Simulation summary

With PET-OMAD-S (machine-learned potential), we obtain for AgCd₂GaS₄ in Pmn2₁, No. 31 a cell volume V of 365.3 Å³ and a number of atoms in the cell of 16.
With r2SCAN, we obtain for ZrTi₂GeO₈ in Pmmm, No. 47 a cell volume V of 129.8 Å³, a number of formula units Z of 1 and a volume per atom of 10.82 Å³.
Calculations on Cs₃RbCd₄O₂Se₄ in P1, No. 1 with SevenNet-0 (machine-learned potential) yield a unit cell volume (14 atoms) of 432.1 Å³.
With r2SCAN, we obtain for KNiF₂Cl₂ in P4/mmm, No. 123 a unit cell volume of 110.7 Å³ and a number of atoms in the cell of 6.
With HISS, we obtain for KMg₂Cd₂Bi₃ in R3̄m, No. 166 a conventional cell volume (hexagonal axes, 24 atoms) of 780.5 Å³.
With HISS, we obtain for CaPd₂GeSi in P4/nmm, No. 129 a unit-cell volume (10 atoms) of 180.4 Å³.
Calculations on Li₂GaAlSe₄ in I4̄2m, No. 121 with rMS-RPBEl yield a conventional cell volume of 382.2 Å³ and a number of atoms in the cell of 16.
Calculations on Cu₂HgSnTeS₃ in Cm, No. 8 with HSE06 yield a volume of the unit cell of 377.9 Å³ and a number of formula units Z of 2.
With HSE06, we obtain for LiAlSi in F4̄3m, No. 216 a cell volume (12 atoms) of 206.2 Å³.
Calculations on wurtzite InSb in P63mc with PBEsol yield a cell volume of 138.5 Å³, a number of atoms in the cell of 4 and a volume per atom of 34.63 Å³.
With rev-vdW-DF2, we obtain for TaW₃ in Cmmm, No. 65 a conventional cell volume (Z = 2) of 130.7 Å³.
Calculations on Cd₃Hg₂Zn₂Te₇ in R3m, No. 160 with PW91 yield a volume of the conventional unit cell (hexagonal axes, Z = 3) of 1414 Å³.
With HSE06, we obtain for CsN₃ in R3̄m, No. 166 a unit cell volume (hexagonal axes) of 338.1 Å³, a number of atoms in the cell of 12 and a volume per atom of 28.17 Å³.
Calculations on AuCu₅Sn₆ in P3̄m1, No. 164 with PBEsol yield a unit cell volume of 227.8 Å³ and a number of formula units Z of 1.
Calculations on Sc₅ZrSn₃ in P6₃/mcm, No. 193 with r2SCAN yield a unit cell volume of 403.6 Å³ and a number of formula units Z of 2.
With r2SCAN, we obtain for V₄Pt₂CN in P3̄m1, No. 164 a unit-cell volume (Z = 1) of 93.12 Å³ and a volume per atom of 11.64 Å³.
With B3LYP, we obtain for CaCu₃Si₂Ge₂O₁₂ in C2/m, No. 12 a unit-cell volume (40 atoms) of 363.2 Å³ and a volume per atom of 9.080 Å³.
Calculations on Hf2SnGeO8 in Cmmm with r2SCAN yield a conventional cell volume (24 atoms) of 277.8 Å³ and a volume per atom of 11.57 Å³.
With r2SCAN+rVV10, we obtain for TlP in P21/c a conventional cell volume of 424.5 Å³, a number of atoms in the cell of 16 and a volume per atom of 26.53 Å³.
With r2SCAN, we obtain for Sr15SnNb8O24N8 in Cm a unit-cell volume (Z = 2) of 1668 Å³ and a volume per atom of 14.89 Å³.
Calculations on CoRh₂Au in I4̄m2, No. 119 with HSE06 yield a unit cell volume (Z = 2) of 117.4 Å³.
With r2SCAN+rVV10+SOC, we obtain for InSn₂ in I4/mmm, No. 139 a unit cell volume of 158.6 Å³, a number of atoms in the cell of 6 and a volume per atom of 26.44 Å³.
With HSE06, we obtain for TiTaReOs in F4̄3m, No. 216 a unit cell volume (16 atoms) of 245.8 Å³.
With r2SCAN, we obtain for Tb₂Hf₂O₇ in Fd3̄m, No. 227 a cell volume of 1149 Å³ and a number of formula units Z of 8.